Computed values

Within r2SCAN+rVV10, K3Y2NpS6 (C2/m) is found to have a density-of-states mass of conduction electrons of 1.4 m0, a conduction band effective density of states Nc at 300 K of 4.2e+19 cm^-3, a spacing of the two lowest conduction bands in the spin channel of the CBM of 0.24 eV, a mh* of 9.4 m0, a valence band DOS mass of 7.7 m0 and an effective DOS Nv (T = 300 K) of 5.3e+20 cm^-3.

Ba3Gd4O9 (R3) was studied in r²SCAN, where its density-of-states mass of conduction electrons equals 0.57 m0, its conduction band effective density of states Nc at 300 K equals 1.1e+19 cm^-3, its spacing of the two lowest conduction bands in the spin channel of the CBM equals 0.92 eV, its energy separation to the opposite-spin conduction band minimum equals 0.02 eV, its mh* equals 5.8 m0 and its valence band DOS mass equals 7.9 m0.

Within r2SCAN+rVV10, CsRbNaBi (P63mc) is found to have a density-of-states mass of conduction electrons of 0.13 m0, a conduction band effective density of states Nc at 300 K of 1.1e+18 cm^-3, a splitting between the lowest and second-lowest conduction bands of 1.56 eV, a mh* of 2.3 m0, a valence band DOS mass of 4.5 m0 and an effective DOS Nv (T = 300 K) of 2.4e+20 cm^-3.

NaAg₂InF₈ (sodium silver indium fluoride) (#97) was studied in r²SCAN, where its density-of-states mass of conduction electrons equals 33 m0, its conduction band effective density of states Nc at 300 K equals 4.8e+21 cm^-3, its spacing of the two lowest conduction bands in the spin channel of the CBM equals 0.00 eV, its valence band DOS mass equals 36 m0, its effective DOS Nv (T = 300 K) equals 5.5e+21 cm^-3 and its separation of the two highest valence bands in the VBM spin channel equals 0.00 eV.

C₁₄H₈Br₂N₂O₂Re (#2) was studied in r2SCAN+rVV10, where its density-of-states mass of conduction electrons equals 17 m0, its conduction band effective density of states Nc at 300 K equals 1.7e+21 cm^-3, its spacing of the two lowest conduction bands in the spin channel of the CBM equals 0.84 eV, its mh* equals 19 m0, its valence band DOS mass equals 9.8 m0 and its effective DOS Nv (T = 300 K) equals 7.7e+20 cm^-3.

Within r2SCAN+U, LiNiPdF6 (P42nm) is found to have a density-of-states mass of conduction electrons of 6.4 m0, a conduction band effective density of states Nc at 300 K of 4.1e+20 cm^-3, a spacing of the two lowest conduction bands in the spin channel of the CBM of 0.00 eV, a valence band DOS mass of 28 m0, an effective DOS Nv (T = 300 K) of 3.8e+21 cm^-3 and a separation of the two highest valence bands in the VBM spin channel of 0.00 eV.

Ra₂InO₃Cl (#129) was studied in r²SCAN, where its density-of-states mass of conduction electrons equals 0.34 m0, its conduction band effective density of states Nc at 300 K equals 4.9e+18 cm^-3, its splitting between the lowest and second-lowest conduction bands equals 0.27 eV, its mh* equals 1.1 m0, its valence band DOS mass equals 2.4 m0 and its effective DOS Nv (T = 300 K) equals 9.4e+19 cm^-3.

C₂H₉ClFeN₃O₃S (#2) was studied in r2SCAN+rVV10, where its density-of-states mass of conduction electrons equals 14 m0, its conduction band effective density of states Nc at 300 K equals 1.3e+21 cm^-3, its splitting between the lowest and second-lowest conduction bands equals 0.43 eV, its mh* equals 9.0 m0, its valence band DOS mass equals 10 m0 and its effective DOS Nv (T = 300 K) equals 7.9e+20 cm^-3.

Bi₄V₂O₁₁ (bismuth vanadium oxide) (#8) was studied in r²SCAN, where its density-of-states mass of conduction electrons equals 3.3 m0, its conduction band effective density of states Nc at 300 K equals 1.5e+20 cm^-3, its splitting between the lowest and second-lowest conduction bands equals 0.01 eV, its mh* equals 2.8 m0, its valence band DOS mass equals 3.6 m0 and its effective DOS Nv (T = 300 K) equals 1.7e+20 cm^-3.

Ag₃CuO₂ (silver copper oxide) (#166) was studied in r²SCAN, where its density-of-states mass of conduction electrons equals 1.2 m0, its conduction band effective density of states Nc at 300 K equals 3.3e+19 cm^-3, its splitting between the lowest and second-lowest conduction bands equals 1.88 eV, its mh* equals 0.67 m0, its valence band DOS mass equals 1.5 m0 and its effective DOS Nv (T = 300 K) equals 4.7e+19 cm^-3.

Within r²SCAN, La₂Sb₂O₇ (#1) is found to have a density-of-states mass of conduction electrons of 0.72 m0, a conduction band effective density of states Nc at 300 K of 1.5e+19 cm^-3, a splitting between the lowest and second-lowest conduction bands of 1.24 eV, a mh* of 2.4 m0, a valence band DOS mass of 3.4 m0 and an effective DOS Nv (T = 300 K) of 1.6e+20 cm^-3.

half-Heusler HfCoSb (#216) was studied in r²SCAN, where its density-of-states mass of conduction electrons equals 3.7 m0, its conduction band effective density of states Nc at 300 K equals 1.8e+20 cm^-3, its splitting between the lowest and second-lowest conduction bands equals 1.10 eV, its mh* equals 1.2 m0, its valence band DOS mass equals 6.5 m0 and its effective DOS Nv (T = 300 K) equals 4.2e+20 cm^-3.

Within r²SCAN, BiRhS (bismuth rhodium sulfide) (#198) is found to have a density-of-states mass of conduction electrons of 2.8 m0, a conduction band effective density of states Nc at 300 K of 1.2e+20 cm^-3, a splitting between the lowest and second-lowest conduction bands of 0.00 eV, a mh* of 0.44 m0, a valence band DOS mass of 2.2 m0 and an effective DOS Nv (T = 300 K) of 8.4e+19 cm^-3.

Within r²SCAN, Na₂NpF₈ (sodium neptunium fluoride) (#139) is found to have a density-of-states mass of conduction electrons of 25 m0, a conduction band effective density of states Nc at 300 K of 3.2e+21 cm^-3, a spacing of the two lowest conduction bands in the spin channel of the CBM of 0.00 eV, an energy separation to the opposite-spin conduction band minimum of 0.74 eV, a mh* of 28 m0 and a valence band DOS mass of 14 m0.

Within r²SCAN, TlErCr₂O₈ (thallium erbium chromium oxide) (#164) is found to have a density-of-states mass of conduction electrons of 4.7 m0, a conduction band effective density of states Nc at 300 K of 2.5e+20 cm^-3, a splitting between the lowest and second-lowest conduction bands of 0.00 eV, a mh* of 3.4 m0, a valence band DOS mass of 7.8 m0 and an effective DOS Nv (T = 300 K) of 5.4e+20 cm^-3.

Within r2SCAN+rVV10, KRhH₂F₈ (#2) is found to have a density-of-states mass of conduction electrons of 25 m0, a conduction band effective density of states Nc at 300 K of 3.1e+21 cm^-3, a spacing of the two lowest conduction bands in the spin channel of the CBM of 0.13 eV, a mh* of 11 m0, an in-plane mh* of 22 m0 and a valence band DOS mass of 14 m0.